First-principles data

At the r²SCAN with HSE06 band edges level, interstitial Ca in Ca2Al2O5 (Ima2) (in the growth that favours it most) (remark: further charges may be stable) shows a formation energy (charge +2, Fermi level at VBM) of -2.75 eV and a formation energy (charge 0, Fermi level at VBM) of 6.29 eV. According to r²SCAN shifted to the HSE06 gap + spin-orbit coupling, Pb5RaS6 (#12) has a refractive index n at 48° from [100] (λ = 589 nm) of 4.12, a refractive index n for 589 nm light polarised at 28° to the c axis of 4.27 and a real part of the refractive index for E ∥ b at 589 nm of 4.33.